DFT results

Calculations on AlCuTeSe (I212121, #24) with hybrid DFT (HSE06) yield a calculated bandgap energy of 1.83 eV.